Simulation summary

With r²SCAN+D3(BJ), we obtain for tantalum tin platinum selenide (TaSn<sub>2</sub>Pt<sub>2</sub>Se<sub>10</sub>) (C2/m, No. 12) a unit cell volume of 713.2 Å³, a number of formula units Z of 2 and a volume per atom of 23.77 Å³. Calculations on strontium antimonide (SrSb<sub>2</sub>) (Fd-3m, No. 227) with GGA-PBEsol yield a unit cell volume of 736.6 Å³ and a number of formula units Z of 8. With PET-OMAD-S (machine-learned potential), we obtain for copper rhodium oxide (CuRhO<sub>2</sub>) (R-3m, No. 166) a unit cell volume (hexagonal axes) of 120.6 Å³, a number of formula units Z of 3 and a volume per atom of 10.05 Å³. With GGA-PBEsol, we obtain for YSc<sub>4</sub>SbAs<sub>4</sub> (I4/m, No. 87) a unit-cell volume of 432.0 Å³ and a number of formula units Z of 2. With r²SCAN+U, we obtain for GaV2O4 (I41/amd) a unit cell volume (28 atoms) of 294.0 Å³. Calculations on Sc<sub>2</sub>TaN<sub>3</sub>O (Immm, No. 71) with HSE yield a unit cell volume of 175.5 Å³ and a number of formula units Z of 2. With optB88-vdW, we obtain for C54 TiGe2 (Fddd) a volume of the unit cell (Z = 8) of 401.1 Å³. With r²SCAN, we obtain for intermetallic La<sub>2</sub>Sn (P6<sub>3</sub>/mmc, No. 194) a volume of the unit cell (6 atoms) of 193.4 Å³. With r²SCAN, we obtain for Rb<sub>2</sub>ScSi<sub>4</sub>O<sub>10</sub>F (I4/m, No. 87) a cell volume V of 1063 Å³, a number of atoms in the cell of 72 and a volume per atom of 14.77 Å³. With GGA-PBEsol, we obtain for Y2S3 (Fddd) a volume of the conventional unit cell of 2011 Å³, a number of formula units Z of 16 and a volume per atom of 25.13 Å³. With GGA-PBE, we obtain for PbSnO2 (R3m) a volume of the conventional unit cell (hexagonal axes) of 228.1 Å³, a number of atoms in the cell of 12 and a volume per atom of 19.00 Å³. Calculations on zinc orthoperiodate (R-3, No. 148) with r²SCAN yield a unit-cell volume (hexagonal axes) of 629.9 Å³, a number of atoms in the cell of 57 and a volume per atom of 11.05 Å³. With HSE, we obtain for scandium vanadium oxide (ScVO<sub>3</sub>) (Pnma, No. 62) a cell volume V (Z = 4) of 205.4 Å³. Calculations on ScInB<sub>2</sub>O<sub>6</sub> (R-3, No. 148) with PET-OMat-S (machine-learned potential) yield a unit cell volume (hexagonal axes, 30 atoms) of 317.6 Å³. Calculations on zinc cobalt selenide (ZnCo<sub>2</sub>Se<sub>4</sub>) (C2/m, No. 12) with r²SCAN+rVV10 yield a unit cell volume of 247.9 Å³ and a number of atoms in the cell of 14. Calculations on barium lead titanium oxide (BaPbTi<sub>2</sub>O<sub>6</sub>) (Amm2, No. 38) with MACE-MPA-0 (machine-learned potential) yield a unit-cell volume of 266.1 Å³ and a number of formula units Z of 2. With r²SCAN+rVV10, we obtain for C<sub>26</sub>H<sub>10</sub>N<sub>4</sub>Te<sub>4</sub> (P-1, No. 2) a unit-cell volume of 590.2 Å³ and a number of atoms in the cell of 44. With r²SCAN, we obtain for AlInSSe<sub>2</sub> (Cc, No. 9) a volume of the unit cell (Z = 4) of 531.8 Å³. With rev-vdW-DF2, we obtain for Sb<sub>2</sub>S<sub>2</sub>Te (R3m, No. 160) a volume of the unit cell (hexagonal axes) of 402.6 Å³ and a number of atoms in the cell of 15. Calculations on magnesium cadmium zinc telluride (MgCdZn<sub>2</sub>Te<sub>4</sub>) (I-4, No. 82) with r²SCAN+rVV10 yield a conventional cell volume of 498.2 Å³, a number of formula units Z of 2 and a volume per atom of 31.14 Å³. Calculations on intermetallic Ru<sub>4</sub>Co<sub>5</sub>Ir<sub>3</sub> (C2, No. 5) with r²SCAN yield a unit-cell volume of 295.7 Å³ and a number of formula units Z of 2. Calculations on Th2N2Se (P-3m1) with r²SCAN yield a cell volume V of 101.7 Å³, a number of formula units Z of 1 and a volume per atom of 20.34 Å³. Calculations on lead copper platinum oxide (PbCu<sub>2</sub>PtO<sub>4</sub>) (I4mm, No. 107) with r²SCAN+U yield a volume of the conventional unit cell of 283.2 Å³, a number of atoms in the cell of 16 and a volume per atom of 17.70 Å³. Calculations on InAl3Sb4 (R3m) with PET-MAD-S 1.6 (machine-learned potential) yield a cell volume V (hexagonal axes) of 739.4 Å³ and a number of formula units Z of 3.